Computed values

compound  space group  theory  n-type doping limit below the conduction-band bottom [eV]
Tl2ZnSnTe4  I-42m, tetragonal  the study of doping limits (r²SCAN, against HSE06's band edges)  0.23